Simulation summary

At the DFT (PBEsol) level, RbLuS₂ (R-3m, no. 166) shows a lowest optical phonon at the zone centre (negative if imaginary) of 71.72 cm⁻¹, a mean lattice thermal conductivity at 300 K of 4.614 W/(m K), a lattice thermal conductivity across the c axis at 300 K of 5.492 W/(m K), a lattice thermal conductivity along the c axis at 300 K of 2.859 W/(m K) and a mean lattice thermal conductivity at 300 K with a single isotope of each element of 4.680 W/(m K). At the DFT (PBEsol) level, TaWNb₂ (Fm-3m, no. 225) shows a lowest optical phonon at the zone centre (negative if imaginary) of 146.4 cm⁻¹, an electron-phonon coupling constant λ of 0.633 and an electrons' mean free path at 300 K of 5.953 nm. At the DFT (PBEsol) level, RuPtAgTa (F-43m) shows a lowest optical phonon at the zone centre (negative if imaginary) of 131.8 cm⁻¹. At the DFT (PBEsol) level, cubic BAs (F-43m, no. 216) ((111) biaxial strain, ε = +1.2%) shows a lowest optical phonon at the zone centre (negative if imaginary) of 675.4 cm⁻¹, a mean lattice thermal conductivity at 300 K of 1157 W/(m K), a lattice thermal conductivity across the c axis at 300 K of 1146 W/(m K), a lattice thermal conductivity along the c axis at 300 K of 1178 W/(m K) and a mean lattice thermal conductivity at 300 K with a single isotope of each element of 1326 W/(m K). Measurements on unstrained BAs (zincblende, F-43m) find a thermal conductivity of 1300 W/(m K) (single crystal, 298 K, nearly defect-free) and a thermal conductivity of 1180 W/(m K) (single crystal, 298 K, isotopically pure 11B, highest of many spots, time-domain thermoreflectance). At the PET-OMat-S (machine-learned potential) level, InB2N2P (P3m1) shows a lowest optical phonon at the zone centre (negative if imaginary) of -48.64 cm⁻¹. At the MACE-MPA-0 (machine-learned potential) level, Mg₃SbBi (P3m1, no. 156) shows a lowest optical phonon at the zone centre (negative if imaginary) of 55.27 cm⁻¹. According to PET-MAD-S 1.6 (machine-learned potential), CaF2-type CoSi₂ (+2% [110] uniaxial strain) has a lowest optical phonon at the zone centre (negative if imaginary) of 284.1 cm⁻¹. At the DFT (PBE) level, LaPb₃ (Pm-3m, no. 221) shows a lowest optical phonon at the zone centre (negative if imaginary) of 54.95 cm⁻¹.